Simulation summary

With G₀W₀@r2SCAN, before the exciton, we obtain for alpha-LiAlO2 (No. 166) a computed band gap by G0W0, before the exciton of 10.10 eV.

Calculations on HgMnF6 (No. 148) with r2SCAN+U yield a nearest neighbours (Mn–F) of 1.81 Å and a nearest neighbours (Hg–F) of 2.30 Å.

Calculations on substitutional Mg on the Ga or In site at the In0.25Ga0.75As/GaAs(001) heterointerface (incorporated dose: 1.56x10^14 at/cm2) with HSE06 yield an energy relative to the main interface site (in place of Ga, in the interior of GaAs) of 0.24 eV, an energy relative to the main interface site (in place of Ga, in the second atomic layer of In0.25Ga0.75As) of 0.00 eV and an energy relative to the main interface site (in place of Ga, in the interior of In0.25Ga0.75As) of -0.05 eV.

With r2SCAN+rVV10, we obtain for KMgInCl6 (No. 163) a field gradient Vzz (Cl) of 9.58 ×10²¹ V/m², a field gradient's asymmetry (Cl) of 0.81, a quadrupole coupling size (Cl) of 18.9 MHz and a highest NQR line (Cl) of 10.4 MHz.

Calculations on WFe22B6 (F-43m) with r²SCAN yield a mean Bader charge (W) of 0.49 e, a mean Bader charge (Fe) of 0.22 e and a mean Bader charge (B) of -0.89 e.

With r²SCAN, we obtain for the (301) surface of Bi12SnO20 (No. 197) a surface energy of 0.60 J/m2.

Calculations on Sc2TeSe (No. 194) with r2SCAN-L yield a formation energy of -1.52 eV/atom.

Calculations on InAl2P2As (No. 119) with BEEF-vdW (remark: doubtful) yield an electron effective mass of 0.35 m_e.

Calculations on Ta3Sc2Zn (No. 123) with PBEsol yield a density of states within about 0.2 eV of the Fermi level of 0.979 states/eV per atom.

With r²SCAN, we obtain for BaPdO2 (No. 63) (for T = 600 K) a lattice thermal conductivity (a) of 2.0 W/(m K), a lattice thermal conductivity (b) of 2.8 W/(m K) and a lattice thermal conductivity (c) of 5.7 W/(m K).

Calculations on electrons in SrLaAlO4 (I4mm) with HSE06 + SOC yield a highest power factor over relaxation time (300 K) of 3.3 ×10¹⁰ W/(m K² s), a highest power factor over relaxation time (600 K) of 9.0 ×10¹⁰ W/(m K² s) and a highest power factor over relaxation time (900 K) of 16 ×10¹⁰ W/(m K² s).

With r2SCAN+rVV10, we obtain for the Be(0001)–tetragonal zirconia-type ZrO2(101) interface (remark: this method failed its lab check) a work of separation of 1.30 J/m², a work of adhesion (at most twice the metal's surface energy) of 1.30 J/m² and a contact angle of 110 degrees.

With r2SCAN+U, we obtain for SrLa7Mn8O24 (No. 221) a site moments (Mn) of 3.36 μB.

Calculations on Rb3NaCr2Br9 (No. 164) with r2SCAN+U+rVV10 yield an electron effective mass of 0.55 m_e.

With r²SCAN, we obtain for MgV2N3 (No. 166) (remark: the magnetic order is undecided) a largest atomic moment of 0.40 μB, a magnetisation of 0.00 T, a size of the spin polarisation at Fermi level of 0.00 % and a lead of parallel spins over the best other order of -2 meV per magnetic atom.

Calculations on a strontium-on-lithium antisite in Li4SrP2 (No. 166) (growth environment most conducive to this defect, lattice site 6c (0, 0, 0.43)) with r2SCAN with HSE06 band edges yield a formation energy with Fermi level at valence band top (charge +1) of 0.06 eV and a formation energy with Fermi level at valence band top (charge 0) of 1.68 eV.

With r²SCAN, we obtain for RbYZnCl6 (No. 163) a r2SCAN gap without the coupling of 5.04 eV.

With r²SCAN, we obtain for MnCoCuGe2 (No. 51) a magnetic moment of 0.00 μB/atom.

With r²SCAN, we obtain for ScInS2 (R-3m) a strongest infrared line of 219 cm-1, a strongest infrared line's intensity of 1984 km/mol, a total infrared intensity of 3126 km/mol and a highest polar longitudinal frequency of 363 cm-1.

Calculations on C9H10HoNO9 (No. 2) with r2SCAN+rVV10 yield a bulk over shear modulus of 1.62, a longitudinal sound speed of 3.96 km/s, a transverse sound speed of 2.30 km/s, a mean sound speed of 2.55 km/s, a Debye temperature of 356 K and a minimum lattice thermal conductivity of 1.0 W/(m K).

With r²SCAN, we obtain for AuRhF6 (No. 148) an elastic constant (C15) of 7.7 GPa.

Calculations on MoP (No. 187) with r²SCAN yield a formation energy of -0.71 eV/atom.

Calculations on C5H8O3S2 (P21/c) with r2SCAN+rVV10 yield a nearest neighbours (H–O) of 1.02 Å, a nearest neighbours (C–H) of 1.09 Å, a nearest neighbours (C–O) of 1.23 Å and a nearest neighbours (C–S) of 1.64 Å.

Calculations on the (010) surface of V3B4 (No. 71) (6.0-Å-thick slab) with r²SCAN yield a computed band gap of 0.00 eV.